r2SCAN+rVV10 predicts that Ba₂GdInSe₅ in #36 (at 600 K) has a median group speed of heat-carrying modes in the direction of poorest heat conduction of 1.2 km/s and a median lifetime of heat-carrying phonons along the direction of lowest thermal conductivity of 9.9 ps.